First-principles data

Crystal & Space group & Theory & States at Fermi level with spin-orbit coupling [per eV per atom] \\
\hline
Zr$_2$AuGa$_2$ & P4/mbm & DFT-r2SCAN & 0.29 \\